Computed values

- Sr3Au2Sn7 (P2/m, monoclinic): r2SCAN volume of the conventional unit cell 337.7 Å³, number of formula units Z 1, volume per atom 28.14 Å³
- Ta5Si8 (I4/mcm, tetragonal): r2SCAN conventional cell volume 775.3 Å³, number of atoms in the cell 52
- Y2Ge3Si2 (C2/m, monoclinic): PET-OMat-S (machine-learned potential) conventional cell volume 282.5 Å³, number of formula units Z 2
- perovskite KMgF3 (Pm-3m): PET-MAD-S 1.6+D3(BJ) (machine-learned potential) unit cell volume 62.01 Å³, number of atoms in the cell 5, volume per atom 12.40 Å³
- V3HfCN3 (I4mm, tetragonal): r2SCAN conventional cell volume (16 atoms) 153.6 Å³, volume per atom 9.598 Å³
- NaLiO (P213, cubic): vdW-DF3-opt2 cell volume V (12 atoms) 137.6 Å³
- CdZn2O3 (Cc, monoclinic): r2SCAN unit cell volume 314.4 Å³, number of atoms in the cell 24
- ZrNbO4 (P21, monoclinic): SevenNet-0 (machine-learned potential) unit-cell volume 140.7 Å³, number of atoms in the cell 12
- Mg3SSe2 (Immm, orthorhombic): PBEsol+D3(BJ) conventional cell volume 227.0 Å³, number of atoms in the cell 12
- DyMn2Ge2 (I4/mmm, tetragonal): PBEsol conventional cell volume 161.4 Å³, number of formula units Z 2, volume per atom 16.14 Å³
- Rb2Zn3GeAs4 (C222, orthorhombic): PET-MAD-S 1.6 (machine-learned potential) unit-cell volume 496.1 Å³, number of formula units Z 2
- ScSn (Cmcm, orthorhombic): r2SCAN volume of the conventional unit cell 189.9 Å³, number of formula units Z 4
- YNi2Mg3 (P6/mmm): MACE-MPA-0 (machine-learned potential) unit-cell volume 113.0 Å³, number of formula units Z 1
- MgCo2Pd9 (I4/mmm): EAM (force field) unit cell volume (48 atoms) 702.1 Å³
- Li3SbO4 (I4/mmm, tetragonal): r2SCAN volume of the unit cell (Z = 2) 145.1 Å³
- InGa3SbAs3 (Pm, monoclinic): GFN1-xTB (tight binding) unit-cell volume (8 atoms) 203.2 Å³
- Sc5Co4Cu (P4/mmm): r2SCAN conventional cell volume 158.4 Å³, number of atoms in the cell 10
- IrPtAl4 (C2/m, monoclinic): HISS conventional cell volume (12 atoms) 169.0 Å³
- HfZrSnS6 (R3, rhombohedral): vdW-DF3-opt1 unit cell volume (hexagonal axes, Z = 3) 606.6 Å³, volume per atom 22.47 Å³
- CaAg2In (I4/mmm): HSE06 unit cell volume (8 atoms) 176.2 Å³
- C8H6Cl2O2 (P-1, triclinic): r²SCAN+rVV10 unit cell volume 391.7 Å³, number of formula units Z 2
- MoCo2Ni (P4/mmm, tetragonal): vdW-DF-C09 unit-cell volume (4 atoms) 44.97 Å³
- alpha-quartz-type CO2: PBEsol conventional cell volume (Z = 3) 64.23 Å³, volume per atom 7.136 Å³
- MgYPdAg (F-43m, cubic): SevenNet-0 (machine-learned potential) cell volume 328.5 Å³, number of atoms in the cell 16